Calculated properties

When HfZrTaNbSn2 (space group Aem2) is calculated with BLYP, the near-Fermi-level density of states (DOS, window half-width ≈ 0.4 eV) is 0.621 states/eV per atom.
When tetragonal TlAcSnCl6 (space group P4_2nm, no. 102) is calculated with r2SCAN+rVV10, the V_zz(Tl) is 4.07 ×10²¹ V/m², the EFG asymmetry parameter η at the Tl site is 0.02, the V_zz(Ac) is 11.2 ×10²¹ V/m², the EFG asymmetry parameter η at the Ac site is 0.64, the V_zz(Sn) is -1.71 ×10²¹ V/m² and the EFG asymmetry parameter η at the Sn site is 0.61.